Simulation summary

According to HISS, MoN4Zn3 (I-42m) has a conventional cell volume of 191.3 Å³, a number of atoms in the cell of 16 and a volume per atom of 11.96 Å³.